{"compound": "Cs4K2Rb2SeS3", "space_group": "Fmm2, no. 42", "method": "PET-MAD-S 1.6+D3(BJ) (machine-learned potential)", "unit-cell volume (48 atoms) [Å³]": 1983}
{"compound": "Ga8NAs4Sb3", "space_group": "P3m1, no. 156", "method": "DFT (PBEsol)", "unit-cell volume (16 atoms) [Å³]": 374.0}
{"compound": "Ti3C2N", "space_group": "P-3m1, no. 164", "method": "HSE06 hybrid DFT", "unit-cell volume [Å³]": 58.49, "number of formula units Z": 1}
{"compound": "Pr3CBr5", "space_group": "C2/m, no. 12", "method": "r2SCANh", "unit-cell volume (36 atoms) [Å³]": 1116}
{"compound": "Li2SmGdF8", "space_group": "I-4, no. 82", "method": "r2SCAN meta-GGA", "unit-cell volume (Z = 2) [Å³]": 299.3, "volume per atom [Å³]": 12.47}
{"compound": "monoclinic InGaO3", "space_group": "C2/m", "method": "r2SCAN+rVV10", "unit-cell volume [Å³]": 244.4, "number of atoms in the cell": 20, "volume per atom [Å³]": 12.22}
{"compound": "ZrV2S4", "space_group": "Cm, no. 8", "method": "r2SCAN meta-GGA", "unit-cell volume [Å³]": 258.9, "number of formula units Z": 2, "volume per atom [Å³]": 18.49}
{"compound": "Sc2GeS4", "space_group": "R-3m", "method": "DFT-LDA", "unit-cell volume (hexagonal axes, 21 atoms) [Å³]": 441.7, "volume per atom [Å³]": 21.03}
{"compound": "La2Au5Ge3", "space_group": "P4mm, no. 99", "method": "r2SCAN meta-GGA", "unit-cell volume [Å³]": 213.0, "number of atoms in the cell": 10, "volume per atom [Å³]": 21.30}
{"compound": "LuTaO4", "space_group": "P-4m2, no. 115", "method": "DFT (PBEsol)", "unit-cell volume (Z = 1) [Å³]": 66.26}
{"compound": "Al2AsP", "space_group": "P-4m2, no. 115", "method": "r2SCAN meta-GGA", "unit-cell volume [Å³]": 86.72, "number of atoms in the cell": 4}
{"compound": "Co4Ga3Al", "space_group": "R-3m, no. 166", "method": "MACE-MPA-0 (machine-learned potential)", "unit-cell volume (hexagonal axes) [Å³]": 284.6, "number of formula units Z": 3}
{"compound": "InGa3As2Sb2", "space_group": "Amm2, no. 38", "method": "PET-MAD-S 1.6 (machine-learned potential)", "unit-cell volume [Å³]": 436.0, "number of atoms in the cell": 16}
{"compound": "Rb2Co3CrF12", "space_group": "C2/m, no. 12", "method": "PBE+U", "unit-cell volume (36 atoms) [Å³]": 565.9}
{"compound": "RbKTe2", "space_group": "P-62m", "method": "r2SCAN+rVV10", "unit-cell volume [Å³]": 532.3, "number of formula units Z": 3}
{"compound": "Hf3Te", "space_group": "I-4, no. 82", "method": "optPBE-vdW", "unit-cell volume (32 atoms) [Å³]": 717.6}